Crystal	Space group	Method	Remark	ΔHf [eV atom⁻¹]
BaPdN	P42/mmc	MACE-MPA-0 (machine-learned potential)	-	-0.4
C3H8N4O2S	P21/c, no. 14	r2SCAN+rVV10	-	-0.4
TlPbAs3S6	Fdd2, no. 43	r2SCAN	-	-0.3
BaSrTeSe	R3m	r2SCAN+rVV10	-	-2.2
TiGe3	P21/m, no. 11	r2SCAN	-	-0.2
Ag2In3	P-3m1, no. 164	RPA@r2SCAN	-	0.0
NaLi2Rh3O6	R-3	TPSS	doubtful: it includes the strain energy of another functional's geometry	-1.2
Hf3ZrC2N2	P4/mmm, no. 123	r2SCAN+SOC	-	-1.6
CaZn2SnSi	I-4m2, no. 119	r2SCAN+SOC	-	-0.2
K2La5In2Te6	R-3m, no. 166	r2SCAN+rVV10	-	-1.5
K4Pb4As2SbP	Cm, no. 8	PBEsol	-	-0.3
Hf2TaTiCr8	P-4m2, no. 115	PBEsol	-	-0.1
ErMn2Ge2	I4/mmm, no. 139	r2SCAN	-	-0.6
MoGeC2	P3m1, no. 156	LDA	-	0.5
CaZnIn	I4/mmm, no. 139	r2SCAN+SOC	-	-0.4
Ba2SO	Pmma	MACE-MPA-0 (machine-learned potential)	-	-2.2